Simulation summary

Q: What does r2SCAN meta-GGA give for HgMnO3 (R-3c)?
A: The conventional cell volume (hexagonal axes) is 317.1 Å³, the number of formula units Z is 6 and the volume per atom is 10.57 Å³.

Task: estimate the r²SCAN+D3(BJ) result for Ti₂N₂BrI (Pmm2).
Answer: unit cell volume 116.7 Å³ and number of formula units Z 1